[r²SCAN] Ce2Co4GeP3 (P-4m2): E above hull = 16 meV atom⁻¹, cohesive energy = 4.98 eV atom⁻¹, D(E_F) = 0.52 per eV per atom, γ_band = 12.2 mJ/(mol K²), crystal density = 7.78 g/cm³
[r²SCAN] CrRuGa (No. 107): E above hull = 72 meV atom⁻¹, cohesive energy = 4.37 eV atom⁻¹, D(E_F) = 0.58 per eV per atom, γ_band = 4.14 mJ/(mol K²), crystal density = 9.09 g/cm³
[r²SCAN] Ca2PdPt3As4 (No. 115): E above hull = 98 meV atom⁻¹, cohesive energy = 4.48 eV atom⁻¹, D(E_F) = 0.50 per eV per atom, γ_band = 11.7 mJ/(mol K²), crystal density = 9.26 g/cm³, formation energy E_f calculated with spin–orbit coupling (SOC) = -0.790 eV atom⁻¹
[r²SCAN] GdNi2Ir3 (P6/mmm): E above hull = 3 meV atom⁻¹, cohesive energy = 6.21 eV atom⁻¹, D(E_F) = 0.77 per eV per atom, γ_band = 10.92 mJ/(mol K²), crystal density = 15.01 g/cm³, formation energy E_f calculated with spin–orbit coupling (SOC) = -0.446 eV atom⁻¹
[r²SCAN+U+rVV10] K4Cu3Br10 (No. 139): E above hull = 40 meV atom⁻¹, D(E_F) = 0.30 per eV per atom, γ_band = 11.9 mJ/(mol K²), crystal density = 4.09 g/cm³
[r²SCAN] Pd6ZnAl (No. 65): E above hull = 38 meV atom⁻¹, cohesive energy = 4.19 eV atom⁻¹, D(E_F) = 0.53 per eV per atom, γ_band = 10.00 mJ/(mol K²), crystal density = 10.39 g/cm³
[r²SCAN] MgCrRu2 (No. 123): E above hull = 117 meV atom⁻¹, cohesive energy = 4.39 eV atom⁻¹, D(E_F) = 0.76 per eV per atom, γ_band = 7.12 mJ/(mol K²), crystal density = 8.39 g/cm³
[r²SCAN] YbIr6Si4 (P-6m2): E above hull = 0.0 meV atom⁻¹, cohesive energy = 6.63 eV atom⁻¹, D(E_F) = 0.67 per eV per atom, γ_band = 17.5 mJ/(mol K²), crystal density = 14.86 g/cm³, formation energy E_f calculated with spin–orbit coupling (SOC) = -0.844 eV atom⁻¹
[r²SCAN] V3Cr7 (No. 12): E above hull = 30 meV atom⁻¹, cohesive energy = 3.81 eV atom⁻¹, D(E_F) = 0.66 per eV per atom, γ_band = 15.5 mJ/(mol K²), crystal density = 6.68 g/cm³
[r²SCAN] Fe14CoRu (No. 65): E above hull = 13 meV atom⁻¹, cohesive energy = 4.79 eV atom⁻¹, D(E_F) = 0.65 per eV per atom, γ_band = 24.6 mJ/(mol K²), crystal density = 8.21 g/cm³
[r²SCAN] EuAl2Ge2 (No. 164): E above hull = 0.0 meV atom⁻¹, cohesive energy = 3.94 eV atom⁻¹, D(E_F) = 0.27 per eV per atom, γ_band = 3.15 mJ/(mol K²), crystal density = 5.27 g/cm³
[r²SCAN+rVV10] Ba4Sb2F (No. 139): E above hull = 75 meV atom⁻¹, cohesive energy = 3.99 eV atom⁻¹, D(E_F) = 0.73 per eV per atom, γ_band = 12.11 mJ/(mol K²), crystal density = 5.29 g/cm³, formation energy E_f calculated with spin–orbit coupling (SOC) = -1.792 eV atom⁻¹